Formula & Symmetry & Case & Functional & Remark & Result \\
\hline
BiTa$_{7}$O$_{19}$ & #188 & F on the O site, Wyckoff position 12l (0.42, 0.09, 0.65), growth limit with the lowest defect formation energy & r²SCAN with HSE06 band edges & further charges may be stable & defect formation energy at the valence band maximum (q = +1) -2.62 eV \\
AgTi₂HfN & P4/mmm & - & DFT (r2SCAN) & - & bare conduction-electron plasma energy E$_{p}$ 2.67 eV; minimum unscreened plasma energy over polarizations 2.17 eV; lowest plasmon energy ħω_pl 13.74 eV; solar absorptance of an opaque sample 47 %; daylight transmittance of a 10 nm film 24 %; spectral extent of optical hyperbolicity 0.00 eV \\
YbAcON & #29 & - & DFT (r2SCAN) & - & c-axis hole effective mass 42 m₀ \\
Na$_{2}$PtIr$_{2}$Se$_{6}$ & #12 & - & DFT (r2SCAN) & - & ΔE$_{hull}$ 14 meV/atom; crystal binding energy relative to isolated atoms 4.05 eV/atom; crystallographic density D$_{x}$ 7.37 g/cm^3; SOC-corrected formation energy -0.656 eV/atom \\
YInTeO$_{6}$ & #149 & - & DFT (r2SCAN) & - & ΔE$_{hull}$ 41 meV/atom; crystal binding energy relative to isolated atoms 5.01 eV/atom; crystallographic density D$_{x}$ 5.98 g/cm^3; SOC-corrected formation energy -2.135 eV/atom \\
Y$_{6}$MnTe$_{2}$ & #189 & - & r²SCAN+rVV10 & - & Drude plasma frequency 1.79 eV; square root of the mean-square Fermi velocity 2.55 ×10⁵ m/s; product of electrical resistivity ρ and carrier mean free path λ 44.0 ×10⁻¹⁶ Ω m²; ħω_p,min 1.43 eV; largest principal value of ω$_{p}$ 2.34 eV; product of resistivity and electron mean free path along the most favourable axis 27.4 ×10⁻¹⁶ Ω m² \\
Mg$_{4}$RhAu & #123 & - & hybrid DFT (HSE06) & - & lowest zone-center optical phonon frequency (negative if imaginary) 52.81 cm^-1 \\
Ta$_{2}$W$_{2}$Co & #139 & - & DFT (r2SCAN) & not the ground state & theoretical electronic band gap 0.00 eV \\
CsTlF3 & Fm-3m & - & DFT (r2SCAN) & - & number of electrons in occupied 5p states per Cs atom 5.9; normalized first moment of the occupied Cs 5p projected density of states about the VBM -7.01 eV; number of electrons in occupied 6s states per Tl atom 1.2; normalized first moment of the occupied Tl 6s projected density of states about the VBM -3.33 eV; number of electrons in occupied 6p states per Tl atom 0.5; normalized first moment of the occupied Tl 6p projected density of states about the VBM -4.16 eV \\
BaRh$_{2}$B$_{2}$ & #139 & - & DFT (r2SCAN) & - & rms vibrational amplitude of barium along a single axis at T = 0 K 0.039 Å; rms vibrational amplitude of rhodium along a single axis at T = 0 K 0.033 Å; rms vibrational amplitude of boron along a single axis at T = 0 K 0.061 Å \\
La2Mg4NiPt & Amm2 & - & DFT (r2SCAN) & - & ρ × λ (worst axis) 41.5 ×10⁻¹⁶ Ω m² \\
Zn2Ga & Pnma & - & DFT (r2SCAN) & - & mean interband ε″ (800–2500 nm) 26 \\